Calculated properties

Formula  Symmetry  Method  Elastic stiffness coefficient c12 [GPa]  Elastic stiffness coefficient c44 [GPa]  Maximum site-projected spin moment [μB]  Poisson's ratio from the Hill-averaged bulk and shear moduli  Longitudinal wave velocity of the polycrystalline aggregate [km s⁻¹]  Transverse elastic wave velocity in the polycrystal [km s⁻¹]
Fe3Rh  Fm-3m  PBEsol  158.8  110.4  2.795  0.306  5.932  3.136